DFT results

At the GGA-PBEsol level, Li₂RaPbSe₄ [I-42m, #121] (lattice fixed to that of Li₂RaGeSe₄) (remark: doubtful) shows an ε(0) of 12.1.
At the r²SCAN level, LiCaCuSiS₄ [P2₁/c, #14] shows an ε(0) of 11.0.